Computed values

compound	space group	theory	formation energy [eV per atom]	measured
TiNbC	R3m	GGA-PBEsol	-0.61	-
LaAcNi2O5	P4/mmm	r2SCAN+U+rVV10	-2.57	-
CsCl-type RhIn	-	PET-OMAD-S (machine-learned potential)	-0.43	-
NiAs-type ferrous selenide	-	r²SCAN	-0.26	formation enthalpy -75 kJ/mol, or -0.39 eV/atom (NiAs type, 298 K)
As4Te3	R-3m	r2SCAN+rVV10	0.13	-
EuAl2H8	I4/m	r²SCAN	-0.20	-
AgCrS2	Fd-3m	r2SCAN+rVV10	-0.67	-
ordered MgSe0.5S0.5	R-3m	HSEsol	-1.52	-
WTaAl2	P4/mmm	PET-OMAD-S (machine-learned potential)	-0.05	-
PbCuBr3	Cmcm	r2SCAN+rVV10	-0.73	-
HfGeO4	I41md	GGA-PBE	-2.44	-
Ba2ZnSi3	Imm2	r2SCAN+rVV10	-0.51	-
Mn2FeWO6	R3	r²SCAN	-1.98	-
Zn3Se3·8H2O	P21	r²SCAN	-0.98	-
Ca3SbN	P63/mmc	r²SCAN	-1.29	-
Mn6FeAlSi2	I4/m	r²SCAN	-0.24	-
ordered Hf0.25Zr0.75N	P4/mmm	SevenNet-0 (machine-learned potential)	-1.73	-
C8H10O2S2	P1	r2SCAN+D4	-0.19	-
ordered Si0.5Ge0.25Sn0.25	R3m	GGA-PBE	0.15	-
YInSe2	P63/mmc	r²SCAN	-1.51	-
Ba(SH)2	P21/m	r2SCAN+rVV10	-1.11	-
Tl2AgScCl6	C2/m	r2SCAN+rVV10	-1.65	-
manganese antimonate (MnSb2O6)	P42/mnm	PBE+U	-1.81	-
LaRhSi3	I4mm	PET-MAD-S 1.6 (machine-learned potential)	-0.88	-
ThUAl4	F-43m	GGA-PBE	-0.24	-
Zn2Al3Sb3Se2	R3m	HSE	-0.49	-
full-Heusler LuNi2Sn	-	r2SCAN+rVV10	-0.51	-
ordered Na0.25Li0.75Cl	Pm-3m	GGA-PBEsol	-1.83	-
Nb2Ni2In	P4/mbm	r²SCAN	-0.18	-
RaBaTe4	I422	r2SCAN+rVV10	-1.39	-
CaPd3Tl2	P6mm	r²SCAN	-0.47	-
normal spinel magnesium aluminum oxide	-	GGA-PBEsol	-3.10	formation enthalpy -2310.4 kJ/mol (spinel, 298 K)